Simulation summary

r2SCAN gives Ca2CuAuAs2 (P-6m2) a N(EF) with SOC of 0.015 per eV per atom.
r2SCAN gives Ir2Mg3Sr2 (C2/m) a N(EF) with SOC of 0.43 per eV per atom.
r2SCAN predicts that ordered Hf0.5Ti0.5Rh2Zn (P4/mmm) has a N(EF) with SOC of 0.13 per eV per atom and a cohesive energy including spin-orbit coupling of 5.20 eV per atom.
r2SCAN gives BiHf6Sn (Pm-3) a N(EF) with SOC of 1.21 per eV per atom.
r2SCAN predicts that AgGa6Sn (P-1) has a N(EF) with SOC of 0.36 per eV per atom.
r2SCAN gives AuGa3Ge2Mg3 (P-62m) a N(EF) with SOC of 0.23 per eV per atom.
r2SCAN gives GaIr2Zr2 (C2/c) a N(EF) with SOC of 0.68 per eV per atom.
r2SCAN+rVV10 gives AgLa2PdSb4 (P-4m2) a N(EF) with SOC of 0.50 per eV per atom.
r2SCAN predicts that Na5Am3O8 (R-3m) has a N(EF) with SOC of 0.43 per eV per atom.
r2SCAN gives Ni15Sb4V (P4/mmm) a N(EF) with SOC of 0.83 per eV per atom.
r2SCAN predicts that B3FeW (Cmcm) has a N(EF) with SOC of 0.34 per eV per atom and a cohesive energy including spin-orbit coupling of 6.33 eV per atom.
r2SCAN gives GaHfZr (Fmmm) a N(EF) with SOC of 0.82 per eV per atom.
r2SCAN gives Co3Ir4Ru (P4/mmm) a N(EF) with SOC of 1.01 per eV per atom and a cohesive energy including spin-orbit coupling of 5.66 eV per atom.
r2SCAN gives Al2NiPt6 (Fmmm) a N(EF) with SOC of 0.58 per eV per atom and a cohesive energy including spin-orbit coupling of 5.37 eV per atom.
r2SCAN predicts that AuCu3Zn2 (C2/c) has a N(EF) with SOC of 0.33 per eV per atom.
r2SCAN gives MgPt3Sr2Zn4 (P-4m2) a N(EF) with SOC of 0.42 per eV per atom.
r2SCAN+rVV10 predicts that Au3Sb2Sn2 (C2/m) has a N(EF) with SOC of 0.37 per eV per atom.
r2SCAN gives Y5ZrPt6 (Immm) a N(EF) with SOC of 0.64 per eV per atom and a cohesive energy including spin-orbit coupling of 5.94 eV per atom.
r2SCAN predicts that MgMnPt2 (I4/mmm) has a N(EF) with SOC of 0.19 per eV per atom and a cohesive energy including spin-orbit coupling of 4.59 eV per atom.
r2SCAN predicts that GaIrRuSc (Pmmm) has a N(EF) with SOC of 0.39 per eV per atom.
r2SCAN gives HfMg2Pd4Sc (R-3m) a N(EF) with SOC of 0.59 per eV per atom.
r2SCAN gives InPt2Sb (P-6m2) a N(EF) with SOC of 0.37 per eV per atom.
r2SCAN predicts that W7Mo4Cr (P1) has a N(EF) with SOC of 0.44 per eV per atom.
r2SCAN gives Al9Co4Hf11 (Cmmm) a N(EF) with SOC of 0.40 per eV per atom and a cohesive energy including spin-orbit coupling of 5.34 eV per atom.